Computed values

Q: What does rigid-ion Morse (force field) give for MgZnGe2O6 (space group R3)?
A: The cell volume (hexagonal axes) is 294.8 Å³ and the number of formula units Z is 3.

Q: What does PBEsol give for Ta4IrMg3 (space group Pmmm) (remark: doubtful: it relaxed to a cell whose proportions differ from the given one's by over 8%)?
A: The cell volume is 137.5 Å³, the number of atoms in the cell is 8 and the volume per atom is 17.19 Å³.